According to r2SCAN, tetragonal Sc$_3$In$_2$N$_5$ (I4/mmm, no. 139) has a volume of the conventional unit cell of 238.2 Å³ and a number of formula units Z of 2.
According to r2SCAN+D3(BJ), alpha-arsenic has a conventional cell volume (hexagonal axes) of 130.0 Å³ and a number of atoms in the cell of 6.
At the r2SCAN level, NaAu2Tl (P63/mmc) shows a unit-cell volume of 179.5 Å³, a number of formula units Z of 2 and a volume per atom of 22.44 Å³.
According to r2SCAN, tetragonal Cu$_2$GaBTe$_4$ (I$\bar{4}$, no. 82) has a unit cell volume (16 atoms) of 390.8 Å³ and a volume per atom of 24.42 Å³.
At the r2SCAN+D3(BJ) level, monoclinic NbSBr$_2$ (C2, no. 5) shows a conventional cell volume (16 atoms) of 419.6 Å³.
According to r2SCAN, tetragonal Sr$_3$Ir$_2$O$_7$ (I4/mmm, no. 139) has a cell volume V of 317.8 Å³, a number of atoms in the cell of 24 and a volume per atom of 13.24 Å³.
At the r2SCAN level, orthorhombic PrNi$_2$Pd$_2$Al (Cmmm, no. 65) shows a cell volume (Z = 2) of 194.4 Å³ and a volume per atom of 16.20 Å³.
At the HSE06 level, tetragonal ZrHfZn (I4mm, no. 107) shows a unit cell volume of 121.7 Å³ and a number of formula units Z of 2.
According to r2SCAN, CsFePaN3 (P21/m) has a volume of the unit cell (12 atoms) of 246.4 Å³.
At the LDA level, cubic disodium oxide (Na$_2$O) (Pn$\bar{3}$m, no. 224) shows a conventional cell volume of 118.5 Å³ and a number of formula units Z of 2.
At the EAM (force field) level, CoPtCu4 (P-3m1) shows a volume of the unit cell (6 atoms) of 72.41 Å³.
At the vdW-DF-cx level, rhombohedral HgZrN$_2$ (R$\bar{3}$m, no. 166) shows a conventional cell volume (hexagonal axes) of 160.2 Å³, a number of formula units Z of 3 and a volume per atom of 13.35 Å³.